sodium indium titanium iodide NaIn2TiI6 [P1, No. 1] / r2SCAN+U+rVV10 / total magnetic moment: 1.0 μB/formula unit
lanthanum iron iridium oxide LaFeIrO6 [P312, No. 149] / r2SCAN+U / total magnetic moment: 0.00 μB/formula unit
lithium hexafluoromanganate(IV) [P-31c, No. 163] / PBEsol (remark: another spin order may be lower) / total magnetic moment: 3.00 μB/formula unit
zinc beryllium bromide ZnBe2Br6 [Pmm2, No. 25] / rev-vdW-DF2 / total magnetic moment: 0.00 μB/formula unit
Ba4O3H2 [Cmce, No. 64] / r2SCAN / total magnetic moment: 0.00 μB/formula unit
IrZnB [Fdd2] / PBE / total magnetic moment: 0.00 μB/formula unit
SmMg5Tl3 [Amm2] / r2SCAN (remark: 4f moments left out) / total magnetic moment: 0.00 μB/formula unit
intermetallic Hf6Fe5Ir [Cmmm, No. 65] / r2SCAN / total magnetic moment: 0.00 μB/formula unit
calcite-type cobalt carbonate / HSEsol / total magnetic moment: 0.00 μB/formula unit
Zn2Ag7Pd2Ru4Ge2Si [P4/mmm, No. 123] / PBEsol / total magnetic moment: 0.00 μB/formula unit
lanthanum copper oxide LaCuO3 [Pbcm, No. 57] / r2SCAN+U / total magnetic moment: 0.00 μB/formula unit
AuSb9 [R3m] / r2SCAN / total magnetic moment: 0.00 μB/formula unit